Computed values

[r2SCAN+rVV10] Au₅Bi₂Sb₃Sr₁₀ (I4/mmm): unit-cell volume = 1218 Å³, number of formula units Z = 2, volume per atom = 30.44 Å³
[MACE-MPA-0+D3(BJ) (machine-learned potential)] Ga₃In₃S₂SeTe₃ (P1): unit-cell volume (12 atoms) = 327.7 Å³
[PET-OMAD-S (machine-learned potential)] Ga₃In₂Sb₅ (R3m): unit-cell volume (hexagonal axes) = 928.0 Å³, number of formula units Z = 3
[HSE] In₁₀O₁₉Si₂ (Cmc2₁): unit-cell volume = 1877 Å³, number of formula units Z = 4
[LDA] Pb2CdZnO2S2 (P3m1): unit-cell volume = 157.8 Å³, number of formula units Z = 1
[r2SCAN+rVV10] Ge₂P₂S₆ (R-3): unit-cell volume (hexagonal axes, 30 atoms) = 696.9 Å³
[r²SCAN] Ga15SbAs16 (I-43m): unit-cell volume = 1500 Å³, number of atoms in the cell = 64
[MS-B86bl] CsNa₂P (R3m): unit-cell volume (hexagonal axes) = 441.1 Å³, number of atoms in the cell = 12, volume per atom = 36.76 Å³
[GGA-PBEsol] K₂NbS₆Ta (Pm): unit-cell volume (10 atoms) = 227.4 Å³, volume per atom = 22.74 Å³
[GGA-PBE] rhombohedral barium metatitanate: unit-cell volume (hexagonal axes) = 203.1 Å³, number of formula units Z = 3, volume per atom = 13.54 Å³
[SevenNet-l3i5+D3(BJ) (machine-learned potential)] F₂H₄N₂Sn (C2/m): unit-cell volume = 171.0 Å³, number of atoms in the cell = 18
[PET-OMat-S (machine-learned potential)] Hf₂N₆Sc₃Zr (C2/m): unit-cell volume = 279.9 Å³, number of formula units Z = 2
[LDA] AlAsGaSb (P3m1): unit-cell volume = 100.1 Å³, number of formula units Z = 1
[revPBE] Rb3Nb2AsSe11 (Cc): unit-cell volume (68 atoms) = 2411 Å³, volume per atom = 35.46 Å³
[PET-OMAD-S (machine-learned potential)] BaNa₂P₂ (I4/mmm): unit-cell volume = 243.3 Å³, number of atoms in the cell = 10
[r²SCAN] CoPd₄ (I4/mmm): unit-cell volume (10 atoms) = 142.3 Å³